Simulation summary

Crystal	Space group	Case	experiment	Functional	Remark	Formation energy [eV per atom]
Ag2LiPSbYb	P3m1	superlattice with a 1 + 1 repeat	-	DFT-LDA	doubtful: it includes the strain energy of another functional's geometry	-0.54
Gd6MgS14Si2	P3	-	-	r2SCAN meta-GGA	-	-1.92
La4P3S	Cmmm	-	-	r2SCAN+rVV10	-	-2.03
dinickel phosphide	P-62m	-	formation enthalpy -44 kcal/mol (298 K)	DFT (PBEsol)	-	-0.56